DFT results

| Crystal | Symmetry | Case | Theory | First inflection of the O K edge with a whole hole [eV] | First peak of the O K edge with a whole hole [eV] | Cross-section at the first peak of the O K edge with a whole hole [Mb] | Tallest peak of the O K edge with a whole hole [eV] |
|---|---|---|---|---|---|---|---|
| MgSn(BO3)2 | R-3 | element: O, hole: whole | r2SCAN, with a whole hole | 533.2 | 535.1 | 0.682 | 542.9 |